Simulation summary

r2SCAN+U predicts that the barium iron aluminum fluoride Ba2Fe2AlF11 (P32) has a B/G ratio of 2.83, a longitudinal elastic wave velocity (v_l) of 4.25 km/s, a shear-wave speed c_s of 2.08 km/s, a Debye sound velocity v_D of 2.34 km/s, a Debye temperature of 290 K and a lower limit of lattice thermal conductivity of 0.81 W/m-K.

r²SCAN predicts that MgBa2Ge2O7 (P-421m) has a B/G ratio of 2.20, a longitudinal elastic wave velocity (v_l) of 5.25 km/s, a shear-wave speed c_s of 2.79 km/s, a Debye sound velocity v_D of 3.12 km/s, a Debye temperature of 366 K and a lower limit of lattice thermal conductivity of 0.94 W/m-K.

r²SCAN predicts that La3Zn2Al3 (Cmcm) (remark: metallic, and in good metals electrons carry most of the heat) has a B/G ratio of 1.46, a longitudinal elastic wave velocity (v_l) of 4.40 km/s, a shear-wave speed c_s of 2.63 km/s, a Debye sound velocity v_D of 2.91 km/s, a Debye temperature of 298 K and a lower limit of lattice thermal conductivity of 0.63 W/m-K.

r²SCAN predicts that Hf6NS (R-3) (remark: metallic, and in good metals electrons carry most of the heat) has a B/G ratio of 1.96, a longitudinal elastic wave velocity (v_l) of 4.36 km/s, a shear-wave speed c_s of 2.41 km/s, a Debye sound velocity v_D of 2.68 km/s, a Debye temperature of 299 K and a lower limit of lattice thermal conductivity of 0.72 W/m-K.

r²SCAN predicts that YVS3 (Pnma) has a B/G ratio of 2.11, a longitudinal elastic wave velocity (v_l) of 6.01 km/s, a shear-wave speed c_s of 3.24 km/s, a Debye sound velocity v_D of 3.62 km/s, a Debye temperature of 401 K and a lower limit of lattice thermal conductivity of 0.97 W/m-K.

r²SCAN gives Sr8CuIn2 (C2/m) (remark: metallic, and in good metals electrons carry most of the heat) a B/G ratio of 1.70, a longitudinal elastic wave velocity (v_l) of 2.97 km/s, a shear-wave speed c_s of 1.71 km/s, a Debye sound velocity v_D of 1.89 km/s, a Debye temperature of 165 K and a lower limit of lattice thermal conductivity of 0.30 W/m-K.

r²SCAN predicts that the strontium cobalt copper phosphide Sr2CoCuP2 (P-6m2) has a B/G ratio of 1.48, a longitudinal elastic wave velocity (v_l) of 5.20 km/s, a shear-wave speed c_s of 3.10 km/s, a Debye sound velocity v_D of 3.43 km/s, a Debye temperature of 371 K and a lower limit of lattice thermal conductivity of 0.84 W/m-K.

r2SCAN+U+rVV10 gives FeC4O4·2H2O (R-3) a B/G ratio of 3.41, a longitudinal elastic wave velocity (v_l) of 5.34 km/s, a shear-wave speed c_s of 2.45 km/s, a Debye sound velocity v_D of 2.76 km/s, a Debye temperature of 358 K and a lower limit of lattice thermal conductivity of 1.1 W/m-K.